Calculated properties

Zn2Ga4Sn in C2/m
functional: r2SCAN
electric field gradient Vzz at Zn: -5.05 ×10²¹ V/m²
EFG asymmetry parameter η at the Zn site: 0.04
Zn quadrupolar coupling magnitude: 14.9 MHz
highest nuclear quadrupole resonance frequency of zinc: 4.47 MHz
electric field gradient Vzz at Ga: 4.45 ×10²¹ V/m²
EFG asymmetry parameter η at the Ga site: 0.06

Cu2HgSn2O4 in Pm
functional: r2SCAN+rVV10
volume per atom: 13.4 A^3/atom

RaNbF6 in C2/m
functional: r2SCAN
formation energy relative to the convex hull: 0.0 meV atom⁻¹
cohesive energy per atom: 5.29 eV/atom
crystallographic density Dx: 5.61 g/cc
formation energy per atom including spin-orbit coupling: -3.643 eV/atom

AgSbSe2F6 in C2/c
functional: r2SCAN
shortest Sb–F bond length: 1.89 Å
nearest-neighbour Se–Se distance: 2.35 Å
shortest Ag–F bond length: 2.41 Å
shortest Ag–Se bond length: 2.78 Å

amorphous Al88Y6.4Ni5.6
functional: r2SCAN
remark: a learned potential made the glass; this method failed its lab check
κ_total(100 K): 4.72 W m-1 K-1
κ_total(150 K): 6.93 W m-1 K-1
κ_total(200 K): 9.07 W m-1 K-1
κ_total(250 K): 11.2 W m-1 K-1
κ_total(400 K): 17.3 W m-1 K-1
κ_total(500 K): 21.4 W m-1 K-1

Ra(H2S)(SH)2 in Pmc2_1
functional: HSE06
calculated Eg: 4.81 eV

La5Re2O12 in C2/m
functional: r2SCAN
max. atomic-sphere spin moment ms: 0.53 μB

LaYBiTe in R3m
functional: r2SCAN+rVV10
Im ε_inter at ħω = 0.5 eV: 2.9
Im ε_inter at ħω = 0.75 eV: 1.0
Im ε_inter at ħω = 1 eV: 0.61
Im ε_inter at ħω = 1.25 eV: 0.87
Im ε_inter at ħω = 1.5 eV: 3.0
Im ε_inter at ħω = 2 eV: 5.5

CePt2Sn in P6_3/mmc
functional: r2SCAN
Drude plasma frequency: 3.42 eV
Fermi velocity vF (rms): 2.79 ×10⁵ m/s
bulk resistivity × electron mean free path: 15.8 ×10⁻¹⁶ Ω m²
lowest free-carrier plasma energy: 1.77 eV
highest plasma frequency ωp in any direction: 3.99 eV
best-axis ρλ: 12.2 ×10⁻¹⁶ Ω m²

Zn2SnSiAs4 in I-42m, holes
functional: HSE06 + SOC
Seebeck coefficient at 600 K and a carrier concentration of 1e+18 cm⁻³: 539 uV/K
Seebeck coefficient at 600 K and a carrier concentration of 1e+19 cm⁻³: 350 uV/K
Seebeck coefficient at 600 K and a carrier concentration of 1e+20 cm⁻³: 185 uV/K
Seebeck coefficient at 600 K and a carrier concentration of 1e+21 cm⁻³: 78 uV/K

InGaAs (In fraction 0.625)/Al0.6875Ga0.3125As0.6875Sb0.3125 heterostructure on a (001) In0.375Al0.625As substrate
functional: HSE06 + SOC
conduction band offset Ec(second layer) − Ec(first layer): 0.939 eV
valence band offset Ev(first layer) − Ev(second layer): 0.102 eV
calculated Eg(first layer): 0.557 eV
calculated Eg(second layer): 1.60 eV

NaLa2PaSe6 in R3
functional: r2SCAN+rVV10
DOS effective mass md* of the conduction band: 21 m_0
effective density of states at the conduction band edge at 300 K: 2.3e+21 cm⁻³
energy offset of the second conduction band from the first: 0.18 eV
hole effective mass: 5.9 m_0
density-of-states mass md* for holes: 13 m_0
VB effective density of states at 300 K: 1.2e+21 cm⁻³